First-principles data

compound & symmetry & functional & lowest optical phonon frequency at Γ (imaginary shown as negative) [cm-1] \\
\hline
ordered AlP0.4As0.6 & R3m & SevenNet-l3i5 (machine-learned potential) & 51.97 \\